When monoclinic C4MgSc8 [C2/m, no. 12] is calculated with r2SCAN meta-GGA, the convex hull distance ΔE_hull is 35 meV atom⁻¹, the cohesive energy per atom is 5.46 eV per atom, the N(EF) is 0.58 per eV per atom, the γ_band is 17.9 mJ/(mol K²) and the D_calc is 3.11 g/cm³.
When tetragonal HNbRh2Ru [P4/mmm, no. 123] is calculated with r2SCAN meta-GGA, the convex hull distance ΔE_hull is 0.0 meV atom⁻¹, the cohesive energy per atom is 5.57 eV per atom, the N(EF) is 0.36 per eV per atom, the γ_band is 4.20 mJ/(mol K²) and the D_calc is 11.11 g/cm³.
We ran r2SCAN meta-GGA on tetragonal CoOsP2Rb [I-4m2, no. 119] and found that its convex hull distance ΔE_hull is 0.0 meV atom⁻¹, its cohesive energy per atom is 4.64 eV per atom, its N(EF) is 0.31 per eV per atom, its γ_band is 3.70 mJ/(mol K²), its D_calc is 6.51 g/cm³ and its formation energy E_f calculated with spin–orbit coupling (SOC) is -0.557 eV per atom.
When monoclinic C3P3W2Zr4 [C2/c, no. 15] is calculated with r2SCAN meta-GGA, the convex hull distance ΔE_hull is 95 meV atom⁻¹, the cohesive energy per atom is 6.88 eV per atom, the N(EF) is 0.27 per eV per atom, the γ_band is 7.7 mJ/(mol K²), the D_calc is 8.23 g/cm³ and the formation energy E_f calculated with spin–orbit coupling (SOC) is -0.900 eV per atom.
When rhombohedral Ni3RuSc2 [R-3m, no. 166] is calculated with r2SCAN meta-GGA, the convex hull distance ΔE_hull is 19 meV atom⁻¹, the cohesive energy per atom is 5.17 eV per atom, the N(EF) is 0.87 per eV per atom, the γ_band is 12.24 mJ/(mol K²) and the D_calc is 7.22 g/cm³.
When tetragonal AcOPRh [P4/nmm, no. 129] is calculated with r2SCAN meta-GGA, the convex hull distance ΔE_hull is 0.0 meV atom⁻¹, the cohesive energy per atom is 6.02 eV per atom, the N(EF) is 0.29 per eV per atom, the γ_band is 2.76 mJ/(mol K²), the D_calc is 8.36 g/cm³ and the formation energy E_f calculated with spin–orbit coupling (SOC) is -2.218 eV per atom.
We ran r2SCAN meta-GGA on tetragonal GaVZn2 [P4/mmm, no. 123] and found that its convex hull distance ΔE_hull is 0.0 meV atom⁻¹, its cohesive energy per atom is 2.79 eV per atom, its N(EF) is 0.24 per eV per atom, its γ_band is 2.24 mJ/(mol K²) and its D_calc is 7.52 g/cm³.
When tetragonal In3LaNi [I4mm, no. 107] is calculated with r2SCAN meta-GGA, the convex hull distance ΔE_hull is 5 meV atom⁻¹, the cohesive energy per atom is 3.66 eV per atom, the N(EF) is 0.49 per eV per atom, the γ_band is 5.75 mJ/(mol K²) and the D_calc is 7.63 g/cm³.
We ran r2SCAN meta-GGA on tetragonal La2MgPd3Si4 [P-4m2, no. 115] and found that its convex hull distance ΔE_hull is 37 meV atom⁻¹, its cohesive energy per atom is 4.90 eV per atom, its N(EF) is 0.35 per eV per atom, its γ_band is 8.2 mJ/(mol K²) and its D_calc is 6.42 g/cm³.
When monoclinic Pt2YZr [P21/m, no. 11] is calculated with r2SCAN meta-GGA, the convex hull distance ΔE_hull is 21 meV atom⁻¹, the cohesive energy per atom is 6.55 eV per atom, the N(EF) is 0.72 per eV per atom, the γ_band is 6.76 mJ/(mol K²), the D_calc is 11.48 g/cm³ and the formation energy E_f calculated with spin–orbit coupling (SOC) is -1.243 eV per atom.
We ran r2SCAN meta-GGA on tetragonal Al2Cu2Sr [P4/nmm, no. 129] and found that its convex hull distance ΔE_hull is 83 meV atom⁻¹, its cohesive energy per atom is 3.58 eV per atom, its N(EF) is 0.49 per eV per atom, its γ_band is 5.80 mJ/(mol K²) and its D_calc is 4.64 g/cm³.
When Ag2Zn3Al4 [P3m1] is calculated with r2SCAN meta-GGA, the convex hull distance ΔE_hull is 92 meV atom⁻¹, the cohesive energy per atom is 2.66 eV per atom, the N(EF) is 0.29 per eV per atom, the γ_band is 6.03 mJ/(mol K²) and the D_calc is 6.00 g/cm³.
When orthorhombic Nb12Sn3Zn [Pmmm, no. 47] is calculated with r2SCAN meta-GGA, the convex hull distance ΔE_hull is 35 meV atom⁻¹, the cohesive energy per atom is 5.69 eV per atom, the N(EF) is 1.44 per eV per atom, the γ_band is 54.4 mJ/(mol K²), the D_calc is 8.73 g/cm³ and the formation energy E_f calculated with spin–orbit coupling (SOC) is -0.159 eV per atom.
We ran r2SCAN meta-GGA on monoclinic AgAu4Ba8 [C2/m, no. 12] and found that its convex hull distance ΔE_hull is 58 meV atom⁻¹, its cohesive energy per atom is 3.02 eV per atom, its N(EF) is 0.90 per eV per atom, its γ_band is 27.6 mJ/(mol K²), its D_calc is 6.01 g/cm³ and its formation energy E_f calculated with spin–orbit coupling (SOC) is -0.492 eV per atom.
We ran r2SCAN meta-GGA on tetragonal Ir2LaNbTi [I-4m2, no. 119] and found that its convex hull distance ΔE_hull is 0.0 meV atom⁻¹, its cohesive energy per atom is 6.64 eV per atom, its N(EF) is 0.54 per eV per atom, its γ_band is 6.40 mJ/(mol K²), its D_calc is 10.69 g/cm³ and its formation energy E_f calculated with spin–orbit coupling (SOC) is -0.780 eV per atom.
We ran r2SCAN meta-GGA on tetragonal AlIr4Mg3 [P4/mmm, no. 123] and found that its convex hull distance ΔE_hull is 57 meV atom⁻¹, its cohesive energy per atom is 5.18 eV per atom, its N(EF) is 0.45 per eV per atom, its γ_band is 8.48 mJ/(mol K²), its D_calc is 12.54 g/cm³ and its formation energy E_f calculated with spin–orbit coupling (SOC) is -0.503 eV per atom.
We ran r2SCAN meta-GGA on hexagonal ErFe6Ge6 [P6/mmm, no. 191] and found that its convex hull distance ΔE_hull is 0.0 meV atom⁻¹, its N(EF) is 0.40 per eV per atom, its γ_band is 12.1 mJ/(mol K²), its D_calc is 8.45 g/cm³ and its net moment of the non-4f electrons is 0.00 μB per formula unit.
When orthorhombic BaMnN2 [Cmce, no. 64] is calculated with r2SCAN meta-GGA, the convex hull distance ΔE_hull is 0.0 meV atom⁻¹, the cohesive energy per atom is 4.53 eV per atom, the N(EF) is 0.31 per eV per atom, the γ_band is 2.96 mJ/(mol K²) and the D_calc is 5.69 g/cm³.
We ran r2SCAN meta-GGA on hexagonal AcCrH6Li [P-6m2, no. 187] and found that its convex hull distance ΔE_hull is 17 meV atom⁻¹, its cohesive energy per atom is 2.92 eV per atom, its N(EF) is 0.11 per eV per atom, its γ_band is 2.34 mJ/(mol K²), its D_calc is 5.32 g/cm³ and its formation energy E_f calculated with spin–orbit coupling (SOC) is -0.405 eV per atom.
We ran r2SCAN meta-GGA on MgIr4ZnGa2 [P4/mmm] and found that its convex hull distance ΔE_hull is 0.0 meV atom⁻¹, its cohesive energy per atom is 5.14 eV per atom, its N(EF) is 0.22 per eV per atom, its γ_band is 4.08 mJ/(mol K²), its D_calc is 14.99 g/cm³ and its formation energy E_f calculated with spin–orbit coupling (SOC) is -0.436 eV per atom.
We ran r2SCAN meta-GGA on cubic Bi3O11Pt3 [Pn-3, no. 201] and found that its convex hull distance ΔE_hull is 0.0 meV atom⁻¹, its cohesive energy per atom is 4.24 eV per atom, its N(EF) is 0.35 per eV per atom, its γ_band is 13.9 mJ/(mol K²), its D_calc is 11.07 g/cm³ and its formation energy E_f calculated with spin–orbit coupling (SOC) is -0.924 eV per atom.
When MgHfCo2 [P4/mmm] is calculated with r2SCAN meta-GGA, the convex hull distance ΔE_hull is 118 meV atom⁻¹, the cohesive energy per atom is 4.49 eV per atom, the N(EF) is 0.26 per eV per atom, the γ_band is 2.48 mJ/(mol K²), the D_calc is 9.11 g/cm³ and the formation energy E_f calculated with spin–orbit coupling (SOC) is -0.112 eV per atom.
We ran r2SCAN meta-GGA on tetragonal AsCrMn [P4/nmm, no. 129] and found that its convex hull distance ΔE_hull is 33 meV atom⁻¹, its cohesive energy per atom is 3.49 eV per atom, its N(EF) is 0.16 per eV per atom, its γ_band is 1.11 mJ/(mol K²) and its D_calc is 6.25 g/cm³.
When hexagonal Se2SnTi [P63/mmc, no. 194] is calculated with r2SCAN meta-GGA, the convex hull distance ΔE_hull is 85 meV atom⁻¹, the cohesive energy per atom is 4.14 eV per atom, the N(EF) is 0.40 per eV per atom, the γ_band is 3.76 mJ/(mol K²), the D_calc is 5.63 g/cm³ and the formation energy E_f calculated with spin–orbit coupling (SOC) is -0.885 eV per atom.
We ran r²SCAN+rVV10 on Sn6As2Se3S [C2/m] and found that its convex hull distance ΔE_hull is 66 meV atom⁻¹, its cohesive energy per atom is 3.47 eV per atom, its N(EF) is 0.39 per eV per atom, its γ_band is 10.9 mJ/(mol K²), its D_calc is 6.25 g/cm³ and its formation energy E_f calculated with spin–orbit coupling (SOC) is -0.283 eV per atom.
We ran r²SCAN+rVV10 on monoclinic NaPo2Sb [C2/c, no. 15] and found that its convex hull distance ΔE_hull is 7 meV atom⁻¹, its cohesive energy per atom is 2.58 eV per atom, its N(EF) is 0.015 per eV per atom, its γ_band is 0.16 mJ/(mol K²), its D_calc is 6.86 g/cm³ and its formation energy E_f calculated with spin–orbit coupling (SOC) is -0.325 eV per atom.
When Pd6Ag2BAs [R-3] is calculated with r2SCAN meta-GGA, the convex hull distance ΔE_hull is 46 meV atom⁻¹, the cohesive energy per atom is 4.15 eV per atom, the N(EF) is 0.27 per eV per atom, the γ_band is 6.3 mJ/(mol K²) and the D_calc is 9.99 g/cm³.
We ran r2SCAN meta-GGA on orthorhombic In3La3Y2 [Immm, no. 71] and found that its convex hull distance ΔE_hull is 85 meV atom⁻¹, its cohesive energy per atom is 3.87 eV per atom, its N(EF) is 1.15 per eV per atom, its γ_band is 21.68 mJ/(mol K²) and its D_calc is 6.15 g/cm³.
We ran r2SCAN meta-GGA on trigonal CeIr2P2Pu [P-3m1, no. 164] and found that its convex hull distance ΔE_hull is 9 meV atom⁻¹, its cohesive energy per atom is 5.94 eV per atom, its N(EF) is 0.32 per eV per atom, its γ_band is 4.62 mJ/(mol K²), its D_calc is 12.05 g/cm³ and its formation energy E_f calculated with spin–orbit coupling (SOC) is -1.248 eV per atom.
We ran r2SCAN meta-GGA on Sc2ZrPt [Cmcm] and found that its convex hull distance ΔE_hull is 110 meV atom⁻¹, its cohesive energy per atom is 5.53 eV per atom, its N(EF) is 1.15 per eV per atom, its γ_band is 10.80 mJ/(mol K²), its D_calc is 7.26 g/cm³ and its formation energy E_f calculated with spin–orbit coupling (SOC) is -0.674 eV per atom.
When tetragonal BiNSnSr2 [P4/mmm, no. 123] is calculated with r²SCAN+rVV10, the convex hull distance ΔE_hull is 99 meV atom⁻¹, the cohesive energy per atom is 3.66 eV per atom, the N(EF) is 0.24 per eV per atom, the γ_band is 2.90 mJ/(mol K²), the D_calc is 6.63 g/cm³ and the formation energy E_f calculated with spin–orbit coupling (SOC) is -0.711 eV per atom.
We ran r²SCAN+U+rVV10 on triclinic Br8Li2MoRb [P-1, no. 2] and found that its convex hull distance ΔE_hull is 138 meV atom⁻¹, its N(EF) is 0.26 per eV per atom, its γ_band is 7.4 mJ/(mol K²) and its D_calc is 3.99 g/cm³.